DFT results

Compound	Symmetry	System	Functional	Result
In3AsSb2	Cm	neutral In-on-As antisite (5-fold site), 24-atom cell	DFT-PBEsol	electronic density of states near the Fermi level (within about 0.4 eV) 0.383 states/eV per atom
TbSnGe	No. 63	-	DFT-r2SCAN	spectral width of the hyperbolic regime 0.00 eV; interband ε2 averaged over 800–2500 nm 29
monoclinic CsSnCl3	P21/c	-	r2SCAN+rVV10	rms atomic displacement of cesium per Cartesian direction at 298 K 0.200 angstrom; rms atomic displacement of tin per Cartesian direction at 298 K 0.187 angstrom; rms atomic displacement of chlorine per Cartesian direction at 298 K 0.207 angstrom
Ba2MgZn4Sn3	No. 115	-	DFT-r2SCAN	average QTAIM charge of Ba 1.22 e; average QTAIM charge of Mg 1.32 e; average QTAIM charge of Zn -0.40 e; average QTAIM charge of Sn -0.72 e